| Compound | Space group | Method | Result |
|---|---|---|---|
| CsCl-type TmCd | Pm-3m | DFT-r2SCAN | unit cell volume (Z = 1) 51.82 Å³ |
| monoclinic ordered WS1.5Se0.5 | Pc | HSE06+D3 | unit cell volume 223.2 Å³; number of atoms in the cell 12 |